We ran r2SCAN on rhombohedral KIO3 (space group R3m) and found that its stiffness coefficient c11 is 53.0 GPa, its stiffness coefficient c12 is 20.1 GPa, its stiffness coefficient c13 is 18.7 GPa, its stiffness coefficient c33 is 27.6 GPa, its stiffness coefficient c44 is 19.0 GPa and its stiffness coefficient c14 is 4.9 GPa.